Calculated properties

1. Y6FeSn2 (P-62m), (10-10) surface, 13.9 Å film: PBEsol+DMFT electronic specific-heat coefficient γ 23.958 mJ/(mol K²)
2. Co2 Ge1 Ir1 Si2 (P4mm): PBEsol+DMFT electronic specific-heat coefficient γ 8.766 mJ/(mol K²)
3. Ba1 Bi1 Cu2 Sb1 (P4/nmm): r²SCAN+rVV10 E_hull 23 meV/atom, energy of cohesion 3.67 eV/atom, density of states at the Fermi energy 0.31 per eV per atom, Sommerfeld constant without mass enhancement 3.70 mJ/(mol K²), crystallographic density D_x 8.18 g/cm3, ΔH_f (incl. SOC) -0.486 eV/atom
4. gallium selenite (Ga2(SeO3)3) (P6_3/m): r2SCAN constant-volume heat capacity at 50 K 43 J/(mol K), constant-volume heat capacity at 100 K 108 J/(mol K), constant-volume heat capacity at 200 K 202 J/(mol K), constant-volume heat capacity at 298 K 258 J/(mol K), constant-volume heat capacity at 600 K 319 J/(mol K), constant-volume heat capacity at 1000 K 337 J/(mol K)
5. Hf1 Sc1 Se5 Y1 (C2): a learned potential, harmonic, on a structure that the potential relaxed and DFT didn't first phononic band gap edge ratio from a machine-learned interatomic potential (upper/lower, 1 when there is no gap) 1, zero-point energy from a machine-learned potential 28.1 meV/atom, S_vib (298 K, MLIP) 289.6 J/(mol K)
6. Ba2Mn(BO3)2 (R-3m): r²SCAN+U vibrational contribution to the entropy at 50 K 23 J/(mol K), vibrational contribution to the entropy at 100 K 74 J/(mol K), vibrational contribution to the entropy at 200 K 165 J/(mol K), vibrational contribution to the entropy at 298 K 236 J/(mol K), vibrational contribution to the entropy at 600 K 388 J/(mol K), vibrational contribution to the entropy at 1000 K 517 J/(mol K)
7. Fe1 Mn2 Ni1 (P4mm): r2SCAN E_hull 58 meV/atom, energy of cohesion 4.03 eV/atom, density of states at the Fermi energy 0.40 per eV per atom, Sommerfeld constant without mass enhancement 3.72 mJ/(mol K²), crystallographic density D_x 7.31 g/cm3
8. karelianite (vanadium sesquioxide) (V2O3): PBEsol+DMFT electronic specific-heat coefficient γ 79.30 mJ/(mol K²)
9. Br1 Cl3 Ir1 (Cc): r²SCAN+rVV10 E_hull 57 meV/atom, energy of cohesion 3.16 eV/atom, density of states at the Fermi energy 0.31 per eV per atom, Sommerfeld constant without mass enhancement 3.60 mJ/(mol K²), crystallographic density D_x 5.29 g/cm3, ΔH_f (incl. SOC) -0.577 eV/atom
10. MgPtGa (P63/mmc): r2SCAN E_hull 54 meV/atom, energy of cohesion 4.14 eV/atom, density of states at the Fermi energy 0.29 per eV per atom, Sommerfeld constant without mass enhancement 2.07 mJ/(mol K²), crystallographic density D_x 9.89 g/cm3, ΔH_f (incl. SOC) -0.704 eV/atom
11. non-crystalline germanium-sulfur (33 at.% Ge and 67 at.% S): r²SCAN+rVV10 (remark: a learned potential made the glass) vibrational entropy at 300 K 3.66 k_B per atom, zero-point vibrational energy 42.9 meV/atom
12. In1 Mn3 Pd12 (P4/mmm): r2SCAN E_hull 12 meV/atom, energy of cohesion 4.22 eV/atom, density of states at the Fermi energy 0.83 per eV per atom, Sommerfeld constant without mass enhancement 31.4 mJ/(mol K²), crystallographic density D_x 10.68 g/cm3